Simulation summary

Compound  Case  Method  Remark  Net spin moment (charge +3) [μB]  Net spin moment (charge +2) [μB]  Net spin moment (charge +1) [μB]  Net spin moment (charge -1) [μB]
m-hafnia  N–Ti defect pair (N_{i}–Ti_{Hf})  hybrid DFT (HSE06)  Ti_Hf–N_i can rearrange into a lower defect  0  1  0  0